{"compound": "Au2GaZn3", "space_group": "Pmc2_1", "method": "r2SCAN meta-GGA", "absorption of a small sphere in water (400 to 700 nm) [μm²/μm³]": 10, "absorption of a small sphere in water (700 to 1350 nm) [μm²/μm³]": 2.3}
{"compound": "ScIr7", "space_group": "Fm-3m", "method": "r2SCAN meta-GGA", "absorption of a small sphere in water (400 to 700 nm) [μm²/μm³]": 10, "absorption of a small sphere in water (700 to 1350 nm) [μm²/μm³]": 2.3}
{"compound": "PtInTe", "space_group": "Pca21", "method": "r2SCAN meta-GGA", "absorption of a small sphere in water (400 to 700 nm) [μm²/μm³]": 12, "absorption of a small sphere in water (700 to 1350 nm) [μm²/μm³]": 7.1}
{"compound": "MnNiCuIn", "space_group": "F-43m", "method": "r2SCAN meta-GGA", "absorption of a small sphere in water (400 to 700 nm) [μm²/μm³]": 23, "absorption of a small sphere in water (700 to 1350 nm) [μm²/μm³]": 6.4}
{"compound": "Ni8ScZr3", "space_group": "R3m", "method": "r2SCAN meta-GGA", "absorption of a small sphere in water (400 to 700 nm) [μm²/μm³]": 14, "absorption of a small sphere in water (700 to 1350 nm) [μm²/μm³]": 2.9}
{"compound": "Cu4Si6Ti3", "space_group": "I4/mmm", "method": "r2SCAN meta-GGA", "absorption of a small sphere in water (400 to 700 nm) [μm²/μm³]": 12, "absorption of a small sphere in water (700 to 1350 nm) [μm²/μm³]": 4.1}
{"compound": "gamma′-Co3Nb", "method": "r2SCAN meta-GGA", "absorption of a small sphere in water (400 to 700 nm) [μm²/μm³]": 6.3, "absorption of a small sphere in water (700 to 1350 nm) [μm²/μm³]": 1.9}
{"compound": "NaSbSn", "space_group": "P6_3mc", "method": "r2SCAN+rVV10", "absorption of a small sphere in water (400 to 700 nm) [μm²/μm³]": 7.3, "absorption of a small sphere in water (700 to 1350 nm) [μm²/μm³]": 0.68}
{"compound": "Ba2Ga5InSr3", "space_group": "P-6m2", "method": "r2SCAN meta-GGA", "absorption of a small sphere in water (400 to 700 nm) [μm²/μm³]": 19, "absorption of a small sphere in water (700 to 1350 nm) [μm²/μm³]": 6.6}
{"compound": "Pd2TiV5", "space_group": "P-4m2", "method": "r2SCAN meta-GGA", "absorption of a small sphere in water (400 to 700 nm) [μm²/μm³]": 13, "absorption of a small sphere in water (700 to 1350 nm) [μm²/μm³]": 2.7}
{"compound": "In2NiYb", "space_group": "Cmcm", "method": "r2SCAN meta-GGA", "absorption of a small sphere in water (400 to 700 nm) [μm²/μm³]": 16, "absorption of a small sphere in water (700 to 1350 nm) [μm²/μm³]": 6.5}
{"compound": "CoCrH", "space_group": "Pmma", "method": "r2SCAN meta-GGA", "absorption of a small sphere in water (400 to 700 nm) [μm²/μm³]": 8.4, "absorption of a small sphere in water (700 to 1350 nm) [μm²/μm³]": 3.0}